compound	space group	method	remark	result
CrAg5Si2O8	#5	PBE+U	another spin order may be lower	total spin moment 2.99 μB per formula unit
Fe3Be4Zn5Si6O24	#1	r2SCAN+U	the magnetic order is undecided	total magnetic moment 12.00 μB/formula unit
LiSiON	Pca21	DFT-r2SCAN	-	total magnetic moment 0.00 μB/formula unit
Cd4PCl5	#12	r2SCAN+rVV10	-	magnetic moment per formula unit 0.00 μB
Ac3Ca2Na3S8	#166	DFT-r2SCAN	-	total magnetic moment per formula unit 0.00 μB
Gd2O3	Ia-3	r2SCAN+rVV10	-	magnetic moment 0.00 μB per formula unit
Cr6InTl3Rb2O24	#147	r2SCAN+rVV10	-	net moment 0.00 μB/formula unit
Y2CTe	R-3m	r2SCAN+rVV10	-	total spin moment 0.00 μB/formula unit